We ran HSE06 on Sc5CuSe6S2 (space group #160) (ε_biax = -1% in the (0001) plane) and found that its computed electronic band gap is 1.95 eV.
When MgCd2Zn5Te8 (space group #156) is calculated with HSE06, the computed electronic band gap is 1.89 eV.
When KLiMg2Br6 (space group #15) is calculated with HSE06, the computed electronic band gap is 5.28 eV.
When C19H13CoNO5 (space group #15) is calculated with HSE06, the computed electronic band gap is 2.85 eV.
When InAl6P7 (space group #160) is calculated with HSE06, the computed electronic band gap is 1.69 eV.
When Sc3GaAl2N6 (space group Cm) is calculated with HSE06, the computed electronic band gap is 3.49 eV.
When InGa2P3 (space group #156) (ε_biax = +0.8% in the (0001) plane) is calculated with LDA, the computed electronic band gap is 0.91 eV.
When C11H8FNO (space group #2) is calculated with r2SCAN+rVV10, the computed electronic band gap is 2.73 eV.
When MnSnS4 (space group #10) (sheared by +1.5% between the [010] and [001] axes) is calculated with MS-PBEl, the computed electronic band gap is 0.00 eV.
When CaGa10O16 (space group #160) is calculated with HSE06, the computed electronic band gap is 3.75 eV.
We ran PBEsol on Sc3As2Se (space group #194) (with the lattice vectors of Sc3As2Te) and found that its computed electronic band gap is 0.00 eV.
When NpCl4F (space group #87) is calculated with HSE06, the computed electronic band gap is 2.75 eV.
We ran HSE06 on Cu2MgO4 (space group #63) and found that its computed electronic band gap is 1.72 eV.
When Ti3S2Se4 (space group #156) (ε_biax = -1% in the (0001) plane) is calculated with rVV10, the computed electronic band gap is 0.00 eV.
When Ti2WAu (space group Ama2) is calculated with PBEsol+DMFT, the computed electronic band gap is 0.00 eV.
When ZnTiN2 (space group #8) is calculated with HSE06, the computed electronic band gap is 3.09 eV.
When CaOCl (space group #12) is calculated with DD-r2SCANH, the computed electronic band gap is 7.41 eV.
We ran an optimally tuned hybrid with spin-orbit coupling on Sc2(TeO3)3 (space group P21/c) and found that its computed electronic band gap is 5.44 eV.
When Sr2HgI4 (space group #166) (with the lattice vectors of Ca2HgI4) is calculated with DD-r2SCANH, the computed electronic band gap is 4.53 eV.
We ran HSE06 on Hf3Pt2NiAl3 (space group #189) (uniaxially strained by +0.8% along [0001]) and found that its computed electronic band gap is 0.00 eV.
We ran DD-RSH-CAM with spin-orbit coupling on Ba4HfAs4 (space group #137) and found that its computed electronic band gap is 1.43 eV.
When Sc4RuCo (space group #123) (ε_biax = +0.5% in the (001) plane) is calculated with PBEsol+DMFT, the computed electronic band gap is 0.00 eV.
We ran r2SCAN on Nb4AuGaC2 (space group P-6m2) and found that its computed electronic band gap is 0.00 eV.
When MgHg6Te7 (space group #160) is calculated with HISS, the computed electronic band gap is 0.49 eV.
We ran HSE06 on GdErH2I4 (space group P-6m2) (remark: 4f levels left out) and found that its computed electronic band gap is 3.65 eV.
When Mg3BN3 (space group P63/mmc) is calculated with HSE06, the computed electronic band gap is 2.59 eV.
We ran HSE06 on La4Sn2Si (space group #12) and found that its computed electronic band gap is 0.00 eV.
We ran PBEsol on In3Ga2P5 (space group R-3m) (on the lattice of In3Al2P5) and found that its computed electronic band gap is 0.00 eV.
When CeGa3(BO3)4 (space group R32) is calculated with r2SCAN+U, the computed electronic band gap is 2.04 eV.
When La5Se4Br (space group #166) is calculated with r2SCAN+rVV10, the computed electronic band gap is 0.00 eV.
When AgMn3I8 (space group #12) is calculated with HSE06, the computed electronic band gap is 0.00 eV.
When NaCaSiO3(OH) (space group P21) is calculated with GW (G₀W₀@r2SCAN), the computed electronic band gap is 7.81 eV.